First-principles data

MgIn2Te4 (I-4); r2SCAN and r2SCAN+rVV10 (remark: signs depend on the cell's orientation); lattice contribution to the linear electro-optic coefficient r63 -0.87 pm/V; lattice contribution to the linear electro-optic coefficient r41 -0.59 pm/V; lattice contribution to the linear electro-optic coefficient r51 0.27 pm/V; lattice contribution to the linear electro-optic coefficient r13 0.24 pm/V
YScO2S (P4mm); DFT-r2SCAN (remark: signs depend on the cell's orientation); lattice contribution to the linear electro-optic coefficient r33 -1.89 pm/V; lattice contribution to the linear electro-optic coefficient r51 2.82 pm/V; lattice contribution to the linear electro-optic coefficient r13 1.50 pm/V
Ag2MgSiSe3S (Cm); DFT-r2SCAN (remark: signs depend on the cell's orientation); lattice contribution to the linear electro-optic coefficient r51 1.26 pm/V; lattice contribution to the linear electro-optic coefficient r42 -0.93 pm/V; lattice contribution to the linear electro-optic coefficient r13 0.47 pm/V; lattice contribution to the linear electro-optic coefficient r23 -0.19 pm/V; lattice contribution to the linear electro-optic coefficient r11 0.00 pm/V; lattice contribution to the linear electro-optic coefficient r62 0.16 pm/V
La6MgSn2S14 (P3); DFT-r2SCAN (remark: signs depend on the cell's orientation); lattice contribution to the linear electro-optic coefficient r33 1.62 pm/V; lattice contribution to the linear electro-optic coefficient r13 -1.37 pm/V; lattice contribution to the linear electro-optic coefficient r51 -0.15 pm/V; lattice contribution to the linear electro-optic coefficient r41 0.12 pm/V; lattice contribution to the linear electro-optic coefficient r22 -0.03 pm/V; lattice contribution to the linear electro-optic coefficient r11 0.01 pm/V
alpha-quartz-type GaAsO4 (P3121); DFT-r2SCAN (remark: signs depend on the cell's orientation); lattice contribution to the linear electro-optic coefficient r11 -0.26 pm/V; lattice contribution to the linear electro-optic coefficient r41 -0.02 pm/V
Ag2WS4 (P-42m); r2SCAN and r2SCAN+rVV10 (remark: signs depend on the cell's orientation); lattice contribution to the linear electro-optic coefficient r41 0.13 pm/V; lattice contribution to the linear electro-optic coefficient r63 0.36 pm/V
Zn2TiON2 (Cmc21); DFT-r2SCAN (remark: signs depend on the cell's orientation); lattice contribution to the linear electro-optic coefficient r33 -1.66 pm/V; lattice contribution to the linear electro-optic coefficient r51 0.67 pm/V; lattice contribution to the linear electro-optic coefficient r13 0.48 pm/V; lattice contribution to the linear electro-optic coefficient r42 0.82 pm/V; lattice contribution to the linear electro-optic coefficient r23 0.28 pm/V
WOCl4 (I4); r2SCAN and r2SCAN+rVV10 (remark: signs depend on the cell's orientation); lattice contribution to the linear electro-optic coefficient r33 8.84 pm/V; lattice contribution to the linear electro-optic coefficient r13 1.32 pm/V; lattice contribution to the linear electro-optic coefficient r51 0.84 pm/V; lattice contribution to the linear electro-optic coefficient r41 0.31 pm/V
Y3ScO6 (Cmc21); DFT-r2SCAN (remark: signs depend on the cell's orientation); lattice contribution to the linear electro-optic coefficient r33 3.47 pm/V; lattice contribution to the linear electro-optic coefficient r13 -1.97 pm/V; lattice contribution to the linear electro-optic coefficient r51 -0.46 pm/V; lattice contribution to the linear electro-optic coefficient r42 -0.48 pm/V; lattice contribution to the linear electro-optic coefficient r23 -0.43 pm/V
SrCaP2 (P-62m); r2SCAN and r2SCAN+rVV10 (remark: signs depend on the cell's orientation); lattice contribution to the linear electro-optic coefficient r11 0.19 pm/V
Ag3TaSe2S2 (Cmm2); r2SCAN and r2SCAN+rVV10 (remark: signs depend on the cell's orientation); lattice contribution to the linear electro-optic coefficient r33 -0.18 pm/V; lattice contribution to the linear electro-optic coefficient r51 0.14 pm/V; lattice contribution to the linear electro-optic coefficient r23 -0.10 pm/V; lattice contribution to the linear electro-optic coefficient r13 0.40 pm/V; lattice contribution to the linear electro-optic coefficient r42 -0.28 pm/V
ZnAl2Te3Se (P1); r2SCAN and r2SCAN+rVV10 (remark: signs depend on the cell's orientation); lattice contribution to the linear electro-optic coefficient r41 -0.26 pm/V; lattice contribution to the linear electro-optic coefficient r52 -0.25 pm/V; lattice contribution to the linear electro-optic coefficient r63 -0.12 pm/V; lattice contribution to the linear electro-optic coefficient r51 0.21 pm/V; lattice contribution to the linear electro-optic coefficient r23 -0.06 pm/V; lattice contribution to the linear electro-optic coefficient r43 -0.18 pm/V
SrPbSiO4 (P212121); DFT-r2SCAN (remark: signs depend on the cell's orientation); lattice contribution to the linear electro-optic coefficient r63 1.81 pm/V; lattice contribution to the linear electro-optic coefficient r41 1.16 pm/V; lattice contribution to the linear electro-optic coefficient r52 -0.41 pm/V
half-Heusler LiZnSb; DFT-r2SCAN (remark: signs depend on the cell's orientation); lattice contribution to the linear electro-optic coefficient r41 1.34 pm/V
Ag2In2TeS3 (C2); r2SCAN and r2SCAN+rVV10 (remark: signs depend on the cell's orientation); lattice contribution to the linear electro-optic coefficient r43 -1.38 pm/V; lattice contribution to the linear electro-optic coefficient r32 -1.34 pm/V; lattice contribution to the linear electro-optic coefficient r41 -1.18 pm/V; lattice contribution to the linear electro-optic coefficient r63 -1.03 pm/V; lattice contribution to the linear electro-optic coefficient r52 -0.97 pm/V; lattice contribution to the linear electro-optic coefficient r12 1.64 pm/V
ZrAsO4 (Cm); DFT-r2SCAN (remark: signs depend on the cell's orientation); lattice contribution to the linear electro-optic coefficient r33 -1.10 pm/V; lattice contribution to the linear electro-optic coefficient r11 1.07 pm/V; lattice contribution to the linear electro-optic coefficient r31 -0.98 pm/V; lattice contribution to the linear electro-optic coefficient r53 -0.90 pm/V; lattice contribution to the linear electro-optic coefficient r13 -1.03 pm/V; lattice contribution to the linear electro-optic coefficient r62 -0.84 pm/V
ZnInAlTe4 (I-4); r2SCAN and r2SCAN+rVV10 (remark: signs depend on the cell's orientation); lattice contribution to the linear electro-optic coefficient r41 0.76 pm/V; lattice contribution to the linear electro-optic coefficient r63 0.25 pm/V; lattice contribution to the linear electro-optic coefficient r51 0.28 pm/V; lattice contribution to the linear electro-optic coefficient r13 0.21 pm/V
ZnGaON (Pca21); DFT-r2SCAN (remark: signs depend on the cell's orientation); lattice contribution to the linear electro-optic coefficient r33 0.50 pm/V; lattice contribution to the linear electro-optic coefficient r13 -0.69 pm/V; lattice contribution to the linear electro-optic coefficient r23 -0.63 pm/V; lattice contribution to the linear electro-optic coefficient r51 -0.36 pm/V; lattice contribution to the linear electro-optic coefficient r42 -0.26 pm/V
RbVO2(SO4) (P212121); DFT-r2SCAN (remark: signs depend on the cell's orientation); lattice contribution to the linear electro-optic coefficient r63 -0.76 pm/V; lattice contribution to the linear electro-optic coefficient r41 -0.75 pm/V; lattice contribution to the linear electro-optic coefficient r52 -0.36 pm/V
BaAg2SnSe2S2 (C2); r2SCAN and r2SCAN+rVV10 (remark: signs depend on the cell's orientation); lattice contribution to the linear electro-optic coefficient r43 -2.84 pm/V; lattice contribution to the linear electro-optic coefficient r32 -2.76 pm/V; lattice contribution to the linear electro-optic coefficient r12 2.65 pm/V; lattice contribution to the linear electro-optic coefficient r61 2.52 pm/V; lattice contribution to the linear electro-optic coefficient r63 -1.04 pm/V; lattice contribution to the linear electro-optic coefficient r41 0.70 pm/V
LaTiSbO6 (P312); DFT-r2SCAN (remark: signs depend on the cell's orientation); lattice contribution to the linear electro-optic coefficient r22 -2.60 pm/V; lattice contribution to the linear electro-optic coefficient r41 -1.88 pm/V
Lu2(CN2)3 (R32); DFT-r2SCAN (remark: signs depend on the cell's orientation); lattice contribution to the linear electro-optic coefficient r11 -2.07 pm/V; lattice contribution to the linear electro-optic coefficient r41 0.11 pm/V
defect chalcopyrite ZnGa2S4 (I-4); DFT-r2SCAN (remark: signs depend on the cell's orientation); lattice contribution to the linear electro-optic coefficient r41 -0.41 pm/V; lattice contribution to the linear electro-optic coefficient r63 -0.31 pm/V; lattice contribution to the linear electro-optic coefficient r51 0.06 pm/V; lattice contribution to the linear electro-optic coefficient r13 0.05 pm/V
SrLa3MgAlO8 (Amm2); DFT-r2SCAN (remark: signs depend on the cell's orientation); lattice contribution to the linear electro-optic coefficient r42 3.32 pm/V; lattice contribution to the linear electro-optic coefficient r33 -2.40 pm/V; lattice contribution to the linear electro-optic coefficient r23 2.29 pm/V; lattice contribution to the linear electro-optic coefficient r13 1.51 pm/V; lattice contribution to the linear electro-optic coefficient r51 -0.09 pm/V